Simulation summary

| Compound | Space group | Theory | Bandwidth of hyperbolic dispersion [eV] | Average interband ε₂ between 800 and 2500 nm |
|---|---|---|---|---|
| Mg6 Sr1 Zn6 | Immm | DFT (r2SCAN) | 0.00 | 62 |
| Ag1 C1 Th3 | Cmcm | DFT (r2SCAN) | 0.00 | 51 |
| Ag5In2 | Cccm | DFT (r2SCAN) | 0.00 | 37 |
| Au1 Ga1 La1 Zn2 | Imm2 | DFT (r2SCAN) | 0.00 | 35 |